Simulation summary

DFT (r2SCAN) run on MnRuF6 (space group P-1) finished: max. atomic moment = 4.00 μ_B, magnetisation μ0M = 0.34 T
hybrid DFT (HSE06) run on Rb2MnGeCl6 (space group Fm-3m) finished: max. atomic moment = 4.47 μ_B, magnetisation μ0M = 0.00 T
r2SCAN+U run on BeFeF5 (space group C2/c) finished: max. atomic moment = 4.11 μ_B, magnetisation μ0M = 0.00 T, energy by which FM order is favored over the best competing order = -44 meV per magnetic atom
r2SCAN+U run on Ag2TiF8 (space group P1) finished: max. atomic moment = 0.50 μ_B, magnetisation μ0M = 0.00 T, energy by which FM order is favored over the best competing order = -25 meV per magnetic atom
r2SCAN+U run on potassium ferrate(V) (space group Pnma) finished: max. atomic moment = 2.34 μ_B, magnetisation μ0M = 0.25 T, energy by which FM order is favored over the best competing order = 2 meV per magnetic atom
DFT (r2SCAN) run on Hf5CuAl2 (space group I4/mcm) finished: max. atomic moment = 0.31 μ_B, magnetisation μ0M = 0.20 T, magnitude of the spin polarization at the Fermi level = 14 %, energy by which FM order is favored over the best competing order = 9 meV per magnetic atom
DFT (r2SCAN) run on CsTi2AsTe2 (space group P4/mmm) (remark: the magnetic order is undecided) finished: max. atomic moment = 0.79 μ_B, magnetisation μ0M = 0.12 T, magnitude of the spin polarization at the Fermi level = 79 %, energy by which FM order is favored over the best competing order = 0.0 meV per magnetic atom
DFT (r2SCAN) run on scheelite RbRuO4 finished: max. atomic moment = 0.37 μ_B, magnetisation μ0M = 0.00 T